Task: estimate the LAK result for K3P (P63/mmc).
Answer: calculated bandgap 0.75 eV

Q: What does r2SCAN give for tetragonal H2O8P2Zr (I4_1cd) (remark: without LO-TO splitting)?
A: The maximum zone-center phonon frequency (no LO-TO splitting) is 3633 cm-1.